DFT results

BaPb3S4 (space group #123) by r2SCAN → minimum optical phonon frequency ω_min at the Γ point (imaginary modes negative) -82.57 cm⁻¹
CGe3Si6Sn2 (space group #5), biaxially strained by -0.8% in the (001) plane by PBEsol → minimum optical phonon frequency ω_min at the Γ point (imaginary modes negative) 66.24 cm⁻¹
BaCdHP (space group #186) by PBEsol → minimum optical phonon frequency ω_min at the Γ point (imaginary modes negative) 60.83 cm⁻¹, orientationally averaged electronic relative permittivity ε_r,∞ 8.883, long-wavelength index of refraction (isotropic average) 2.981
Cs4Sn3PbSb4 (space group P3m1), -0.8% biaxial strain in the (10-10) plane by PBEsol → minimum optical phonon frequency ω_min at the Γ point (imaginary modes negative) 31.02 cm⁻¹
AlEu2Ga (space group #160) by HSE06+D3(BJ) → minimum optical phonon frequency ω_min at the Γ point (imaginary modes negative) 82.98 cm⁻¹
TiTaCr4 (space group F-43m), +2% biaxial strain in the (110) plane by PBEsol → minimum optical phonon frequency ω_min at the Γ point (imaginary modes negative) 167.2 cm⁻¹
phosphonium bromide (space group #129) by LDA → minimum optical phonon frequency ω_min at the Γ point (imaginary modes negative) 59.77 cm⁻¹
Ge4SSe3 (space group #47) by r2SCAN → minimum optical phonon frequency ω_min at the Γ point (imaginary modes negative) -143.2 cm⁻¹